Calculated properties

Sc6Zn5 [Immm]
functional: DFT (r2SCAN)
magnetic moment per atom: 0.00 μB/atom

Rb2Rh2NpS6 [C2/m]
functional: DFT (r2SCAN)
magnetic moment per atom: 0.00 μB/atom

cubic BaCaO₆RuSr [F4̄3m]
functional: LDA (VWN)
remark: not the ground state
magnetic moment per atom: 0.14 μB/atom

orthorhombic BiIn₃Ti₁₂ [Pmmm]
functional: DFT (r2SCAN)
magnetic moment per atom: 0.85 μB/atom

cubic K₂O₆PuY [Fm3̄m]
functional: DFT (r2SCAN)
magnetic moment per atom: 0.00 μB/atom

rock-salt BaS [Fm-3m]
functional: hybrid DFT (HSE06)
magnetic moment per atom: 0.00 μB/atom

Ti2B2C [P63/mmc]
functional: DFT (PBEsol)
magnetic moment per atom: 0.00 μB/atom

orthorhombic Cs₄S₁₁Ta₂ [Pca2₁]
functional: r2SCAN+rVV10
magnetic moment per atom: 0.00 μB/atom

orthorhombic GeSi₇Ti₄ [I2₁2₁2₁]
functional: DFT (r2SCAN)
magnetic moment per atom: 0.00 μB/atom

triclinic Ca₂Ge₃HNaO₉ [P1̄]
functional: DFT (r2SCAN)
magnetic moment per atom: 0.00 μB/atom

orthorhombic Cu₄Mg₉Y₁₁ [Cmmm]
functional: DFT (r2SCAN)
remark: the magnetic order is undecided
magnetic moment per atom: 0.00 μB/atom

MnFe2Pt3 [P2/m]
functional: DFT (PBEsol)
remark: not the ground state
magnetic moment per atom: 1.72 μB/atom